the molybdenum gallium boride MoGa2B2 (Imm2) was studied in PET-OMat-S (machine-learned potential), where its volume of the conventional unit cell (10 atoms) equals 126.5 Å³.
KSbSe2 (C2/c) was studied in PBEsol, where its volume of the conventional unit cell equals 512.4 Å³ and its number of formula units Z equals 4.
LaPd2Al2 (P4/nmm) was studied in HSE06, where its volume of the conventional unit cell (10 atoms) equals 197.3 Å³.
Within PBEsol, L12 TiPd3 (Pm-3m) is found to have a volume of the conventional unit cell of 57.84 Å³, a number of atoms in the cell of 4 and a volume per atom of 14.46 Å³.